tetragonal CaMgW2O8 in I-4 by HSE06 -> unit-cell volume (24 atoms) 290.3 Å³